Within MS1, GaScZnSe2STe (No. 1) is found to have a formation energy from the elements of -0.88 eV per atom.
Hf3TiN5 (Cmcm) was studied in DFT-r2SCAN, where its formation energy from the elements equals -1.76 eV per atom.
AgRbBr2 (No. 166) was studied in DFT (LDA), where its formation energy from the elements equals -1.39 eV per atom.
Within SCAN, InGa5P6 (R3) is found to have a formation energy from the elements of -0.42 eV per atom.